V2RuNiSi2 (space group R3m) by PET-OMat-S (machine-learned potential) => unit cell volume (hexagonal axes, 18 atoms) 268.4 Å³
LaN2 (space group C2/c) by DFT-r2SCAN => unit cell volume 175.6 Å³, number of formula units Z 4
HgGaTeSeI (space group Cm) by r2SCAN+rVV10 => cell volume 324.6 Å³, number of formula units Z 2
MnNb2O6 (space group P42/mnm) by DFT-HSE06 => unit cell volume 210.8 Å³, number of formula units Z 2
ZrRuSi2 (space group Pmc2_1) by PET-OMat-S (machine-learned potential) => volume of the conventional unit cell 128.0 Å³, number of atoms in the cell 8
NdTiO2N (space group P2_12_12_1) by HSE06+D3 => unit cell volume 232.8 Å³, number of formula units Z 4, volume per atom 11.64 Å³
Sc2GeTe (space group R-3m) by DFT-PBEsol => conventional cell volume (hexagonal axes) 269.1 Å³, number of formula units Z 3
Mg5Ni2O8 (space group P-3m1) by DFT-r2SCAN => volume of the unit cell (Z = 1) 151.1 Å³